First-principles data

According to PET-OMat-S (machine-learned potential), La4P3Sb (space group No. 65) (on the lattice of Y4P3Sb) has a wavenumber of the lowest-lying optical phonon at the Brillouin zone centre (negative if imaginary) of 72.98 cm-1.
According to DFT-r2SCAN, Sr2Au4ZnAgAl4 (space group No. 12) (at 0.5 GPa) has a wavenumber of the lowest-lying optical phonon at the Brillouin zone centre (negative if imaginary) of 46.51 cm-1.